Tl3In2Cl2Br3 [Cm] | PBEsol | lowest optical phonon at the zone centre (negative if imaginary) 26.29 cm⁻¹
Nb₃VSi₂C₂ [P3m1] | PBEsol | lowest optical phonon at the zone centre (negative if imaginary) 114.6 cm⁻¹ | resistivity from phonons at 300 K (in the basal plane) 23.27 μΩ cm | resistivity from phonons at 300 K (along c) 20.88 μΩ cm | electron-phonon coupling constant λ 0.413 | electrons' mean free path at 300 K 6.908 nm
Mo₃S₂SeTe₃ [Cm] | PET-OMAD-S+D3(BJ) (machine-learned potential) | lowest optical phonon at the zone centre (negative if imaginary) 86.89 cm⁻¹
chalcopyrite MgSiAs2 [I-42d], +3% biaxial strain in the (001) plane, other dimensions held | LDA | lowest optical phonon at the zone centre (negative if imaginary) 81.54 cm⁻¹
Y₂NiZnSi₂ [Pmm2], at 5 GPa | PET-OMat-S (machine-learned potential) (remark: doubtful: it relaxed to a cell whose proportions differ from the given one's by over 8%) | lowest optical phonon at the zone centre (negative if imaginary) 124.5 cm⁻¹
MgCdHgZnSe₄ [Pm] | r2SCAN | lowest optical phonon at the zone centre (negative if imaginary) 27.28 cm⁻¹
Sc2ZrN3 [Immm], -1% uniaxial strain along [010] | HSE12s | lowest optical phonon at the zone centre (negative if imaginary) 222.7 cm⁻¹
K₂SCl₆ [C2/m] | PET-MAD-S 1.6 (machine-learned potential) | lowest optical phonon at the zone centre (negative if imaginary) 27.45 cm⁻¹
tetragonal SiS2 [I-42d] | PET-OMat-S (machine-learned potential) | lowest optical phonon at the zone centre (negative if imaginary) 107.9 cm⁻¹ | mean lattice thermal conductivity at 300 K 11.59 W/(m K) | lattice thermal conductivity across the c axis at 300 K 11.01 W/(m K) | lattice thermal conductivity along the c axis at 300 K 12.73 W/(m K) | mean lattice thermal conductivity at 300 K with a single isotope of each element 11.75 W/(m K)
In₂ZrCl₆ [P-3m1] | r2SCAN+rVV10 | lowest optical phonon at the zone centre (negative if imaginary) -33.28 cm⁻¹
Mn₂OSe [P3m1], at 1 GPa | r2SCAN (remark: doubtful) | lowest optical phonon at the zone centre (negative if imaginary) 53.60 cm⁻¹
RhNiCuGa [F-43m] | PET-OMat-S (machine-learned potential) | lowest optical phonon at the zone centre (negative if imaginary) 173.8 cm⁻¹
SrYAgSSe₂ [Cmcm] | r2SCAN | lowest optical phonon at the zone centre (negative if imaginary) 54.47 cm⁻¹ | mean lattice thermal conductivity at 300 K 1.573 W/(m K) | mean lattice thermal conductivity at 300 K with a single isotope of each element 1.582 W/(m K)
Pb₂Mn₂S₃Te [Pm] | PBEsol (remark: not the ground state) | lowest optical phonon at the zone centre (negative if imaginary) 26.39 cm⁻¹
AlInTeS5 [P1], on the lattice of InGaTeS5 | HSE06 | lowest optical phonon at the zone centre (negative if imaginary) 33.71 cm⁻¹
Ca₃SiO₅ (tricalcium silicate) [P-43m], on the lattice of Ca3GeO5 | PBEsol | lowest optical phonon at the zone centre (negative if imaginary) 151.8 cm⁻¹ | mean electronic relative permittivity 3.347 | long-wavelength refractive index (mean over directions) 1.829 | birefringence (extraordinary less ordinary index) 0.000; vs measured: unstrained Ca3SiO5 (alite): refractive index 1.718 (at 589 nm); unstrained Ca3SiO5 (hatrurite, R3m): size of the birefringence 0.006 (at 589 nm, approximate value, natural mineral)
CdB₂SiO₆ [R-3] | SevenNet-0 (machine-learned potential) | lowest optical phonon at the zone centre (negative if imaginary) 142.0 cm⁻¹
HgPbF₆ [R-3] | PBE0 (remark: doubtful: it relaxed to a cell whose proportions differ from the given one's by over 8%) | lowest optical phonon at the zone centre (negative if imaginary) 67.86 cm⁻¹
CoNiAl₅ [Cm] | MACE-MPA-0 (machine-learned potential) | lowest optical phonon at the zone centre (negative if imaginary) 97.11 cm⁻¹
LaBiAl₂O₆ [Imm2], +3% uniaxial strain along [100], other dimensions held | SevenNet-0 (machine-learned potential) | lowest optical phonon at the zone centre (negative if imaginary) -34.49 cm⁻¹
Cu₂HgSiSe₄ [I-42m] | r2SCAN | lowest optical phonon at the zone centre (negative if imaginary) 35.06 cm⁻¹
Nb₅W₃ [P4/mmm] | PET-OMat-S (machine-learned potential) | lowest optical phonon at the zone centre (negative if imaginary) 42.81 cm⁻¹
ordered Sc₀.₇₅Al₀.₂₅N [I4/mmm] | PBEsol | lowest optical phonon at the zone centre (negative if imaginary) 91.78 cm⁻¹
Zr₃TiBi₂Sb₂ [P3m1] | r2SCAN | lowest optical phonon at the zone centre (negative if imaginary) 68.02 cm⁻¹